HgNa$_2$GeSe$_4$ (space group I$\bar{4}$2m); derived from r²SCAN and from AFQMC on cohesion (with the RPA's size correction); AFQMC cohesive energy density: 0.1162 eV/Å³